Simulation summary

## AlInCs2F6 (Fm-3m)
r2SCAN+rVV10 results
unit-cell volume: 714.0 Å³
number of formula units Z: 4

## TlNaS2 (R3m)
r²SCAN results
unit-cell volume (hexagonal axes, Z = 3): 271.2 Å³
volume per atom: 22.60 Å³

## antiperovskite Co3ZnN
PBEsol results
unit-cell volume (Z = 1): 49.98 Å³

## BaMn2Sn2 (I4/mmm)
HSE06 results
unit-cell volume (10 atoms): 274.4 Å³
volume per atom: 27.44 Å³

## HfO2 (P6422)
PBE results
unit-cell volume: 223.8 Å³
number of atoms in the cell: 9

## K5H4F (Immm)
r²SCAN results
unit-cell volume: 432.0 Å³
number of atoms in the cell: 20

## Ge6Sn2Se7Te (Pm)
PET-OMAD-S (machine-learned potential) results
unit-cell volume: 378.8 Å³
number of formula units Z: 1

## Ir2RuNb (P4/mmm)
HISS+SOC results
unit-cell volume (4 atoms): 57.43 Å³

## GaAuYLi (F-43m)
WC results
unit-cell volume: 303.9 Å³
number of atoms in the cell: 16
volume per atom: 19.00 Å³

## CdCu2SiTe2Se2 (Fmm2)
r2SCAN+rVV10 results
unit-cell volume (Z = 4): 792.0 Å³

## zircon-type VYbO4
PET-OMat-S (machine-learned potential) results
unit-cell volume (24 atoms): 316.5 Å³

## Al5PtRu5Nb (I-4m2)
r2SCAN+rVV10 results
unit-cell volume: 329.0 Å³
number of atoms in the cell: 24

## Sn4RuLi (I4/mcm)
rev-vdW-DF2 results
unit-cell volume (Z = 4): 499.7 Å³

## Pd4LaSi12 (Im-3)
r²SCAN results
unit-cell volume: 587.2 Å³
number of atoms in the cell: 34

## PdTa6SbSe (P4mm)
rev-vdW-DF2 results
unit-cell volume (Z = 2): 339.8 Å³

## AuSr2 (Pnnm)
LDA results
unit-cell volume: 229.0 Å³
number of atoms in the cell: 6